Simulation summary

compound & space group & case & theory & result \\
\hline
wolframite-type ScTaO4 & P2/c & interstitial Sc & HSE06 & transition level above valence band (+3/+2) 4.37 eV; transition level below conduction band (+3/+2) 1.45 eV; transition level above valence band (+2/+1) 4.59 eV; transition level below conduction band (+2/+1) 1.23 eV; transition level above valence band (+1/0) 4.76 eV; transition level below conduction band (+1/0) 1.07 eV \\
Mg4MnSe4Te & I-4 & - & PET-OMat-S (machine-learned potential) & shear modulus (Hill average) 14.09 GPa; Young's modulus (Hill average) 38.12 GPa; elastic constant C11 58.55 GPa; elastic constant C12 32.82 GPa; elastic constant C13 37.68 GPa; elastic constant C33 53.99 GPa \\